DFT results

r2SCAN meta-GGA predicts that Ba<sub>2</sub>CeTaO<sub>6</sub> (No. 225) has a ρ<sub>calc</sub> of 7.12 g cm⁻³, a formation energy ΔE<sub>cp</sub> relative to the most competing phases of 16 meV atom⁻¹ and an atomization energy per atom of 6.67 eV per atom. r²SCAN+rVV10 gives GeS2 (Ibam) a ρ<sub>calc</sub> of 2.94 g cm⁻³, a formation energy ΔE<sub>cp</sub> relative to the most competing phases of 39 meV atom⁻¹ and an atomization energy per atom of 3.77 eV per atom. When GeS2 (orthorhombic, Fdd2) is measured, the density is 3.01 g/cm³. When GeS2 (phase not stated) is measured, the cohesive energy is 3.63 eV per atom (heats of formation).